{"formula": "Co₆AlSi", "sg": "P4/mmm", "xc": "r2SCAN", "reflectivity at 450 nm [%]": 48, "reflectivity at 550 nm [%]": 67, "reflectivity at 633 nm [%]": 64, "reflectivity at 650 nm [%]": 63}
{"formula": "CaLaCu₄", "sg": "Imm2", "xc": "HSE06", "formation energy from the elements [eV/atom]": -0.2}
{"formula": "Mn₂Al₉", "sg": "P2₁/c", "xc": "r2SCAN", "d ln M/d ln V": 4.07, "bulk modulus under hydrostatic loading [GPa]": 73.2}
{"formula": "Sr₃Mn₂O₇", "sg": "I4/mmm", "xc": "r2SCAN+U", "total magnetic moment per atom [μ_B/atom]": 0.0}
{"formula": "HfAgPtPd", "sg": "Pmmm", "xc": "PBEsol", "lowest zone-center optical phonon frequency (negative if imaginary) [cm-1]": 82.01}
{"formula": "CsCrP₂Se₅S₂", "sg": "C2", "xc": "r2SCAN+rVV10 shifted to the HSE06 gap", "computed energy difference ΔE (absorption onset minus band gap) [eV]": 0.09, "photon energy at which the direct absorption coefficient reaches 10 μm⁻¹ [eV]": 2.95, "α_direct at λ = 589 nm [per μm]": 0.00, "ideal solar conversion efficiency of a 0.5 micron thick PV cell without phonon-assisted absorption [%]": 9.0}
{"formula": "CuInO₃", "sg": "R3m", "xc": "r2SCAN", "remark": "without LO-TO splitting", "highest Γ-point phonon frequency [cm-1]": 648}
{"formula": "FeCo₂Pt₄Ni", "sg": "P2/m", "case": "+1% biaxial strain in the (100) plane, other dimensions held", "xc": "r2SCAN", "average DOS within approximately ±0.2 eV of the Fermi level [states/eV per atom]": 0.752, "spin polarisation near the Fermi level [%]": -62.18, "largest atomic spin magnetic moment [Bohr magnetons]": 3.284}
{"formula": "LiZr₂N₃", "sg": "Cmcm", "xc": "HSE06", "total magnetic moment per atom [μ_B/atom]": 0.0}
{"formula": "Ba₆RhAg", "sg": "R3̄", "xc": "r2SCAN", "B0 [GPa]": 12}
{"formula": "Pna21 ZnSiN2(010) on Pnna GeAsSe(001)", "xc": "r2SCAN+rVV10 with HSE06 band edges", "valence band offset (ZnSiN₂ relative to GeAsSe) [eV]": -0.23, "conduction band offset (ZnSiN₂ relative to GeAsSe) [eV]": 2.37}
{"formula": "PuZn₃As₃", "sg": "R3̄", "xc": "HSE06", "computed minimum direct energy gap [eV]": 1.06}